{"compound": "Al1 C3 Hf2 Ta2", "space_group": "P6_3/mmc, hexagonal", "system": "Zr_Hf center, x_Zr = 25%", "method": "BEEF-vdW", "average DOS within approximately ±0.4 eV of the Fermi level [states/eV per atom]": 0.261}
{"compound": "Co2 Ni1 Pd8", "space_group": "C2/m, monoclinic", "method": "DFT-r2SCAN", "spontaneous magnetization [T]": 0.59, "spin polarisation at the Fermi level [%]": -69}
{"compound": "(10-2)-oriented Ca3 Nb1 O6 surface", "space_group": "P2_1/c, monoclinic", "system": "top layer half a layer of Ca, then O", "method": "DFT-r2SCAN", "outward displacement of the outermost Ca atoms relative to the slab centre [Å]": -0.36}
{"compound": "Al2 Ba3 N4", "space_group": "Pnna, orthorhombic", "system": "H_i center", "method": "r²SCAN+rVV10, against HSE06's band edges", "ionization energy of the deepest defect level, measured from the nearer band edge [eV]": 0.72, "donor ionization energy ΔE_D from the conduction band edge [eV]": 0.72, "acceptor ionisation energy (E_A − E_V) [eV]": 1.92, "H⁺ interstitial formation energy at the valence band edge [eV]": -0.78}
{"compound": "lithium tungstate-I", "system": "absolute temperature 600 K", "method": "DFT-r2SCAN", "phonon frequency at which cumulative κ_lat reaches 50% of the total [cm^-1]": 35, "phonon frequency at which cumulative κ_lat reaches 90% of the total [cm^-1]": 92}
{"compound": "Ni2ScTaO6", "space_group": "R3", "method": "r²SCAN+U", "energy above the ground-state hull [meV atom⁻¹]": 39, "mass density [g/cm^3]": 6.72, "formation energy with SOC [eV per atom]": -2.601}
{"compound": "LiMgBeH5", "space_group": "C2/c", "method": "DFT-r2SCAN", "d_NN(Be–H) [Å]": 1.44, "d_NN(Li–H) [Å]": 1.79, "d_NN(Mg–H) [Å]": 1.82}
{"compound": "C14H18N4O2", "space_group": "P-1", "method": "r²SCAN+rVV10", "formation enthalpy [eV per atom]": -0.10}
{"compound": "Bi2 Rh1", "space_group": "P2_1/c, monoclinic", "experimental value": "Bi2 Rh1 (phase not stated): band gap = 0 eV (a metal, no gap)", "method": "DFT-r2SCAN", "calculated band-gap energy [eV]": 0.00}
{"compound": "Sc2Al", "space_group": "P63/mmc", "system": "(10-12) surface", "method": "DFT-r2SCAN", "electron work function [eV]": 3.66}
{"compound": "single-layer WSi2N4/Ta2Se", "method": "r²SCAN+rVV10", "unrelaxed separation energy per unit area [J m-2]": 0.347, "interfacial spacing [Å]": 3.277, "WF of the contact [eV]": 3.818, "sheet-induced vacuum level shift [eV]": -0.079}
{"compound": "matlockite-type SrClF", "space_group": "P4/nmm", "system": "Cl vacancy", "method": "DFT-HSE06", "(+/0) donor level above the valence band [eV]": 5.65, "(+/0) donor level below the conduction band [eV]": 1.72, "(0/−) acceptor level above the valence band [eV]": 6.56, "(0/−) acceptor level below the conduction band [eV]": 0.80}
{"compound": "Ni6AlB3", "space_group": "Cmc21", "method": "DFT-r2SCAN", "PDOS(E_F) of nickel 3d orbitals per eV per atom of Ni": 0.47, "PDOS(E_F) of aluminum 3p orbitals per eV per atom of Al": 0.24, "PDOS(E_F) of boron 2p orbitals per eV per atom of B": 0.23}
{"compound": "NbTiAl", "space_group": "Imma", "system": "on the lattice of NbVAl", "method": "DFT-PBEsol", "calculated band-gap energy [eV]": 0.00}
{"compound": "Bi1 Pd6", "space_group": "R-3m, rhombohedral", "method": "DFT-r2SCAN", "nearest-neighbour Pd–Pd distance [Å]": 2.61, "d_NN(Pd–Bi) [Å]": 2.75}
{"compound": "Ga1 Sn2 Ti6", "space_group": "P-62m, hexagonal", "method": "PET-MAD-S 1.6 (machine-learned potential)", "frequency of the lowest Γ-point optical mode (negative values denote imaginary frequencies) [cm^-1]": 97.73}